[r²SCAN] Mg3Ag2Zn7 in R-3m: bulk modulus = 82 GPa
[GGA-PBEsol] AgGa₂NaTe₄ in I4̄: bulk modulus = 37 GPa
[HSE] Ti6GaAs2 in P-62m: bulk modulus = 146 GPa
[GGA-PBEsol] CoPd3 in Cmmm: bulk modulus = 206 GPa
[GGA-PBEsol] P₄Sr₃Zn₂ in C2/m: bulk modulus = 59 GPa
[r²SCAN] BaSnTe₄Tl₂ in I4̄2m: bulk modulus = 22 GPa
[r²SCAN] A15 BiNb₃: bulk modulus = 168 GPa
[r2SCAN+rVV10] KLi₂Mg₂NaS₈Si₂ in P4̄: bulk modulus = 38 GPa
[r²SCAN] MoTi₂V₂ in C2/m: bulk modulus = 129 GPa
[r2SCAN+U] TaWO5 in C2/c: bulk modulus = 226 GPa
[r²SCAN] Fe₂Zn₂₀Zr in Fd3̄m: bulk modulus = 104 GPa
[r²SCAN] Ta3Fe8Pt in R3m: bulk modulus = 199 GPa